DFT results

calcium cerium zirconium oxide (CaCe2ZrO6) in R-3, rhombohedral; MACE-MPA-0 (machine-learned potential); elastic constant C44: 39.60 GPa; Poisson's ratio (Hill average): 0.279; longitudinal speed of sound in a polycrystal: 5.242 km/s; transverse speed of sound in a polycrystal: 2.903 km/s; elastic Debye temperature: 386.1 K
intermetallic TbYIn2Al4 in P4/mmm, tetragonal; MACE-MPA-0 (machine-learned potential); elastic constant C44: 52.28 GPa; Poisson's ratio (Hill average): 0.224; longitudinal speed of sound in a polycrystal: 4.631 km/s; transverse speed of sound in a polycrystal: 2.762 km/s; elastic Debye temperature: 328.2 K
Al3InAsSb3 in R3m, rhombohedral; SevenNet-l3i5 (machine-learned potential); elastic constant C44: 15.76 GPa; Poisson's ratio (Hill average): 0.336; Vickers hardness (empirical estimate): 2.710 GPa; longitudinal speed of sound in a polycrystal: 4.074 km/s; transverse speed of sound in a polycrystal: 2.026 km/s; elastic Debye temperature: 217.4 K
ZrTa3O6 in R-3; MACE-MPA-0 (machine-learned potential); elastic constant C44: 57.22 GPa; Poisson's ratio (Hill average): 0.339; longitudinal speed of sound in a polycrystal: 4.712 km/s; transverse speed of sound in a polycrystal: 2.324 km/s; elastic Debye temperature: 319.2 K
intermetallic Nb6Re7 in R-3m, rhombohedral; PET-OMat-S (machine-learned potential); elastic constant C44: 59.15 GPa; Poisson's ratio (Hill average): 0.371; longitudinal speed of sound in a polycrystal: 4.978 km/s; transverse speed of sound in a polycrystal: 2.252 km/s; elastic Debye temperature: 294.1 K
GaAlAsBi in P3m1, trigonal; PET-OMAD-S (machine-learned potential); elastic constant C44: 13.84 GPa; Poisson's ratio (Hill average): 0.320; longitudinal speed of sound in a polycrystal: 3.583 km/s; transverse speed of sound in a polycrystal: 1.845 km/s; elastic Debye temperature: 205.2 K
intermetallic Nb5Fe in P4/mmm, tetragonal; MACE-MPA-0 (machine-learned potential); elastic constant C44: 14.42 GPa; Poisson's ratio (Hill average): 0.430; longitudinal speed of sound in a polycrystal: 5.125 km/s; transverse speed of sound in a polycrystal: 1.797 km/s; elastic Debye temperature: 236.5 K
calcium vanadium iodide (Ca2VI6) in P-31m, trigonal; rVV10; elastic constant C44: 5.33 GPa; highest zone-centre vibration of the computed cell: 204.7 cm⁻¹; largest spin moment on one atom: 2.745 μB; Poisson's ratio (Hill average): 0.292
ZnHfO3 in R-3; MACE-MPA-0 (machine-learned potential); elastic constant C44: 16.32 GPa; highest zone-centre vibration of the computed cell: 620.3 cm⁻¹; Poisson's ratio (Hill average): 0.423; longitudinal speed of sound in a polycrystal: 4.777 km/s; transverse speed of sound in a polycrystal: 1.743 km/s; elastic Debye temperature: 258.2 K
manganese boride (MnB4) in P2_1/c, monoclinic; r²SCAN; elastic constant C44: 255 GPa; elastic constant C66: 242 GPa
Cd4ZnS4Te in I-4m2; Stillinger-Weber (force field); elastic constant C44: 30.80 GPa; Poisson's ratio (Hill average): 0.292; longitudinal speed of sound in a polycrystal: 4.513 km/s; transverse speed of sound in a polycrystal: 2.444 km/s; elastic Debye temperature: 276.7 K
intermetallic WTa6 in I4/mmm, tetragonal; PET-OMat-S (machine-learned potential); elastic constant C44: 41.18 GPa; Poisson's ratio (Hill average): 0.403; longitudinal speed of sound in a polycrystal: 3.851 km/s; transverse speed of sound in a polycrystal: 1.551 km/s; elastic Debye temperature: 199.8 K
intermetallic MoSn5 in I4/mcm, tetragonal; PET-OMat-S (machine-learned potential); elastic constant C44: 28.74 GPa; Poisson's ratio (Hill average): 0.283; longitudinal speed of sound in a polycrystal: 3.987 km/s; transverse speed of sound in a polycrystal: 2.194 km/s; elastic Debye temperature: 250.9 K
sodium tantalum selenide (Na3TaSe4) in I-42m, tetragonal; MACE-MPA-0 (machine-learned potential); elastic constant C44: 6.15 GPa; Poisson's ratio (Hill average): 0.392; longitudinal speed of sound in a polycrystal: 2.847 km/s; transverse speed of sound in a polycrystal: 1.198 km/s; elastic Debye temperature: 126.1 K
Bi2AsSe in R-3m, rhombohedral; MACE-MPA-0 (machine-learned potential) (remark: doubtful: it relaxed to a cell whose proportions differ from the given one's by over 8%); elastic constant C44: 38.12 GPa; Poisson's ratio (Hill average): 0.359; longitudinal speed of sound in a polycrystal: 3.115 km/s; transverse speed of sound in a polycrystal: 1.461 km/s; elastic Debye temperature: 160.9 K
TiWCAs in P63mc; PET-MAD-S 1.6 (machine-learned potential); elastic constant C44: 149.8 GPa; Poisson's ratio (Hill average): 0.268; longitudinal speed of sound in a polycrystal: 5.893 km/s; transverse speed of sound in a polycrystal: 3.320 km/s; elastic Debye temperature: 465.8 K